Simulation summary

| Formula | Symmetry | Functional | Result |
|---|---|---|---|
| CsAlC2S2O4 | P-1, triclinic | HSE06 | conventional cell volume (10 atoms) 178.8 Å³ |
| chalcopyrite silver gallium sulfide | - | PET-MAD-S 1.6 (machine-learned potential) | volume of the conventional unit cell (Z = 4) 344.7 Å³ |
| Ca2Mg4TeS5 | C2/m, monoclinic | GAM | volume of the unit cell 517.4 Å³; number of atoms in the cell 24 |
| K2AuH | R-3m, rhombohedral | r2SCAN | unit cell volume (hexagonal axes, Z = 3) 352.8 Å³ |
| W8AlGa3 | Immm, orthorhombic | r2SCAN | conventional cell volume 370.9 Å³; number of formula units Z 2 |
| Lu4OsFe6Ge6 | Im-3m | PBE | unit cell volume 531.1 Å³; number of formula units Z 2 |
| MnFe2PdNi8 | Pmmm, orthorhombic | LDA | unit cell volume (Z = 1) 128.6 Å³ |
| K2Be2O3 | P-1, triclinic | r2SCAN | conventional cell volume 111.2 Å³; number of formula units Z 1; volume per atom 15.88 Å³ |
| Zr3PtNi2Zn3 | P-62m, hexagonal | PET-OMat-S (machine-learned potential) | conventional cell volume 147.3 Å³; number of atoms in the cell 9 |
| Ba3Cr4O9 | R-3, rhombohedral | PBE+U | unit-cell volume (hexagonal axes) 638.9 Å³; number of formula units Z 3; volume per atom 13.31 Å³ |
| Ti3B4C | R-3m | PBE | cell volume (hexagonal axes, Z = 3) 215.3 Å³ |
| KTbHgBr6 | P-31c, trigonal | r2SCAN+rVV10 | volume of the unit cell 624.6 Å³; number of formula units Z 2 |
| Sc5Ga3 | P6_3/mcm, hexagonal | HSE06 | cell volume 337.9 Å³; number of atoms in the cell 16 |
| Pr3Pd7As4 | C2/m, monoclinic | r2SCAN | conventional cell volume (Z = 2) 527.2 Å³ |
| RbN3 | P4/mmm | MS0 | cell volume 79.34 Å³; number of atoms in the cell 4 |
| LiMgAgTe2 | I-4m2, tetragonal | r2SCAN | unit-cell volume 282.2 Å³; number of atoms in the cell 10 |